formula	symmetry	method	result
orthorhombic Ta2NbSi6	C222	r²SCAN	nearest-neighbour Si–Si distance 2.55 Å; shortest Nb–Si bond length 2.60 Å; shortest Ta–Si bond length 2.60 Å
tetragonal Mg2Bi	I4/mmm	r²SCAN	shortest Mg–Bi bond length 2.99 Å
monoclinic Cs3P2	C2/c	r²SCAN+rVV10	nearest-neighbour P–P distance 2.15 Å; shortest Cs–P bond length 3.51 Å
hexagonal Cs2RuO3	P-62c	r²SCAN+rVV10	shortest Ru–O bond length 1.77 Å; shortest Cs–O bond length 2.99 Å